With r2SCAN+rVV10, we obtain for C6O2N4F6 in P21/c a calculated band gap of 4.5 eV.
Calculations on CrZr3S6 in R-3 with DFT-HSE06 yield a calculated band gap of 0.0 eV.
With HSE06+D3(BJ), we obtain for C5H10N2O5 in C2/c (at 1.5 GPa) an average electron effective mass of 5.06 m0.
With DFT-HSE06, we obtain for Zn3InGaS6 in R3m (remark: doubtful: the cells may differ in a second way, such as a distortion that only some of them made, so their differences needn't come from the stated change) a calculated band gap of 0.6 eV. When Zn3InGaS6 (phase not stated) is measured, the band gap is 3.26 eV.